Task: estimate the r2SCAN meta-GGA result for niobium titanium phosphate in R3c (remark: signs depend on the cell's orientation).
Answer: electronic contribution to the Pockels coefficient r51 0.01 pm/V, electronic contribution to the Pockels coefficient r13 0.01 pm/V, electronic contribution to the Pockels coefficient r22 -0.03 pm/V and electronic contribution to the Pockels coefficient r33 0.26 pm/V

Task: estimate the r2SCAN meta-GGA result for strontium borophosphate in P3121 (remark: signs depend on the cell's orientation).
Answer: electronic contribution to the Pockels coefficient r41 0.00 pm/V and electronic contribution to the Pockels coefficient r11 -0.06 pm/V

Q: What does r²SCAN and r²SCAN+rVV10 give for ordered Hg0.25Cd0.75Te in I-42m (remark: signs depend on the cell's orientation)?
A: The electronic contribution to the Pockels coefficient r63 is 7.13 pm/V and the electronic contribution to the Pockels coefficient r41 is 7.16 pm/V.

Task: estimate the r2SCAN meta-GGA result for La3Y13O24 in C2 (remark: signs depend on the cell's orientation).
Answer: electronic contribution to the Pockels coefficient r32 -0.12 pm/V, electronic contribution to the Pockels coefficient r61 0.19 pm/V, electronic contribution to the Pockels coefficient r12 0.19 pm/V, electronic contribution to the Pockels coefficient r43 -0.12 pm/V, electronic contribution to the Pockels coefficient r22 -0.02 pm/V and electronic contribution to the Pockels coefficient r41 0.01 pm/V

Q: What does r²SCAN and r²SCAN+rVV10 give for BaCu2SnSeS3 in P1 (remark: signs depend on the cell's orientation)?
A: The electronic contribution to the Pockels coefficient r22 is 5.75 pm/V, the electronic contribution to the Pockels coefficient r43 is -5.97 pm/V, the electronic contribution to the Pockels coefficient r32 is -4.29 pm/V, the electronic contribution to the Pockels coefficient r11 is -3.40 pm/V, the electronic contribution to the Pockels coefficient r21 is 4.27 pm/V and the electronic contribution to the Pockels coefficient r62 is 2.98 pm/V.

Q: What does r2SCAN meta-GGA give for CaInGaF6 in P312 (remark: signs depend on the cell's orientation)?
A: The electronic contribution to the Pockels coefficient r41 is 0.00 pm/V and the electronic contribution to the Pockels coefficient r22 is -0.15 pm/V.